First-principles data

We ran DFT-PBEsol on YRhH3 [Cmcm] and found that its density ρ is 6.64 g/cm³ and its DOS at EF is 0.11 per eV per atom. We ran hybrid DFT (HSE06) on BeMg3Se4 [#215] and found that its computed direct gap Eg^dir is 3.72 eV.